Simulation summary

Within PBEsol, MgSiSb2 (Pna2_1) is found to have a cell volume V of 481.3 Å³ and a number of formula units Z of 4.
Ge5C7 (P3m1) was studied in GFN1-xTB (tight binding), where its unit cell volume equals 139.8 Å³ and its number of atoms in the cell equals 12.
MoHfN2 (P312) was studied in r2SCAN-L, where its cell volume V (Z = 3) equals 131.7 Å³.
Cd2KCsCl6 (Fm-3m) was studied in MACE-MPA-0 (machine-learned potential), where its unit cell volume equals 1196 Å³, its number of formula units Z equals 4 and its volume per atom equals 29.90 Å³.
Within r2SCAN, ordered Cs1.5K0.5Te (Cmcm) is found to have a unit cell volume of 1321 Å³ and a number of atoms in the cell of 24.
AlAgCu2S4 (I-42m) was studied in PBEsol, where its cell volume V (Z = 2) equals 299.5 Å³.
Within PBEsol, BaAl4 (I4/mmm) is found to have a conventional cell volume (Z = 2) of 229.1 Å³ and a volume per atom of 22.91 Å³.
Within PBEsol, NbTa2VC2 (Pm) is found to have a cell volume V of 77.82 Å³ and a number of atoms in the cell of 6.
MgZn2Te3 (Imm2) was studied in r2SCAN, where its unit-cell volume (12 atoms) equals 363.2 Å³.
Within r2SCAN, CdBaLi4 (Cmcm) is found to have a cell volume V of 656.9 Å³, a number of atoms in the cell of 24 and a volume per atom of 27.37 Å³.
GaIn3Sb4 (P-43m) was studied in PBEsol, where its cell volume V equals 264.8 Å³ and its number of formula units Z equals 1.
Mg2SbI (R3m) was studied in r2SCAN+D3(BJ), where its volume of the conventional unit cell (hexagonal axes) equals 425.0 Å³, its number of formula units Z equals 3 and its volume per atom equals 35.41 Å³.